crystal, space group, method, result
Cd8CsNaP6, "Pmmm, #47", MACE-MPA-0 (machine-learned potential), unit cell volume 421.1 Å³; number of formula units Z 1
Cl6Fr2InSc, "Fm-3m, #225", PBEsol, unit cell volume (Z = 4) 1298 Å³
Rb2SSb2SeTe2, "P1, #1", LDA, unit cell volume (8 atoms) 279.2 Å³
As2CeLi2, "P-3m1, #164", r2SCAN+rVV10, unit cell volume 106.4 Å³; number of formula units Z 1